Compound, Symmetry, Functional, Remark, Result
orthorhombic BrCl4Cs4I3Pb2, #38, r²SCAN, -, unit-cell volume (28 atoms) 1226 Å³; volume per atom 43.77 Å³
trigonal CHf2N4, #164, r2SCAN+rVV10, -, unit cell volume 85.33 Å³; number of formula units Z 1
tetragonal Ga4HfSb4Ta3, #107, HISS, -, unit cell volume (24 atoms) 462.0 Å³; volume per atom 19.25 Å³
orthorhombic GaNb8, #69, r²SCAN, -, unit cell volume (36 atoms) 638.4 Å³
orthorhombic CsF6Sn2Tl, #38, r2SCAN+rVV10, -, conventional cell volume (Z = 2) 405.4 Å³
ScPd5Al4, P4/mmm, PBEsol, -, conventional cell volume (10 atoms) 147.2 Å³
tetragonal Cl6CuMnRb2, #139, r2SCAN+U+rVV10, -, unit cell volume 482.8 Å³; number of formula units Z 2
cubic double perovskite CrO6ReSr2, -, PBEsol, doubtful, volume of the conventional unit cell (40 atoms) 461.5 Å³
NiAs-type MgSe, #194, PBEsol, -, unit cell volume 81.15 Å³; number of atoms in the cell 4; volume per atom 20.29 Å³
monoclinic AlAsGaSb, #6, LDA, -, unit cell volume 201.2 Å³; number of formula units Z 2
orthorhombic AgSe3Ta, #63, r2SCAN+D4, -, unit-cell volume (Z = 4) 422.2 Å³
rhombohedral Bi2Cs3Cu3O6, #166, r2SCAN+rVV10, -, "unit-cell volume (hexagonal axes, Z = 3) 940.8 Å³"